Computed values

rhombohedral Pt₂PdSc₄ (space group R3̄m) by DFT (r2SCAN) => formation energy -1.08 eV/atom
tetragonal Al₂RaSe₄ (space group I422) by r2SCAN+rVV10 => Ra-site Vzz 13.4 ×10²¹ V/m², quadrupole asymmetry parameter for radium 0.00, Al-site Vzz -0.59 ×10²¹ V/m², quadrupole asymmetry parameter for aluminum 0.50, magnitude of the Al quadrupole coupling constant 2.09 MHz, Al NQR frequency ν_NQR (highest line) 0.599 MHz
Lu3B5O12 (space group Pmna), interstitial Lu, in the growth that favours it most by r2SCAN with HSE06 band edges => defect formation energy at mid-gap 4.68 eV
tetragonal Ga₈Ni₄Y (space group I4/mmm) by DFT (r2SCAN) => first-neighbor distance r(Ni–Ga) 2.49 Å, first-neighbor distance r(Y–Ga) 2.91 Å
triclinic Cr₃Sr₅F₁₉ (space group P1) by r2SCAN+U => B0 54 GPa
LaPtCu2Ga2 (space group Cmmm) by DFT (r2SCAN) => ρλ along the worst axis 13.2 ×10⁻¹⁶ Ω m²
MnGeO4 (space group Cmmm), (010) surface, ending in O over MnGeO2, from the bulk band edges by r2SCAN+U => surface IP 7.97 eV
trigonal Li₂CaAs₂ (space group P3̄m1) by DFT (r2SCAN) => volume per atom 21.2 A^3/atom
monoclinic NpS₂Br₂ (space group C2/m) by r2SCAN+rVV10 => Br-site Vzz -9.32 ×10²¹ V/m², quadrupole asymmetry parameter for bromine 0.69, magnitude of the Br quadrupole coupling constant 69.5 MHz, Br NQR frequency ν_NQR (highest line) 37.4 MHz
monoclinic SnPbS₃ (space group C2/m), fixed BaSnS₃ cell by HSEsol (remark: without LO-TO splitting) => highest-frequency Γ mode without LO–TO splitting 369 cm-1
rhombohedral lanthana (La₂O₃) (space group R3̄c), valence-band holes by HSE06 with spin–orbit coupling => S (300 K, doping 1e+18 cm⁻³) 723 uV/K, S (300 K, doping 1e+19 cm⁻³) 524 uV/K, S (300 K, doping 1e+20 cm⁻³) 329 uV/K, S (300 K, doping 1e+21 cm⁻³) 152 uV/K
orthorhombic Ag₇S₂ClF₂ (space group Imm2) by DFT (r2SCAN) => volume per atom 18.0 A^3/atom
Sr8Fe3N8 (space group C2/m), (001) surface, ending in N over Sr by DFT (r2SCAN) => workfunction 2.53 eV
AgMnSe2 (space group R3m) by DFT (r2SCAN) => m(Mn) 3.98 Bohr magnetons
tetragonal Ga₂MnTi₅ (space group I4/mmm) by DFT (r2SCAN) => m(Mn) -1.93 Bohr magnetons
monoclinic NiZr₂P (space group P2₁/m) by DFT (r2SCAN) => PDOS(EF) of zirconium 4d orbitals per eV per atom of Zr 0.79, PDOS(EF) of nickel 3d orbitals per eV per atom of Ni 0.46, PDOS(EF) of phosphorus 3p orbitals per eV per atom of P 0.074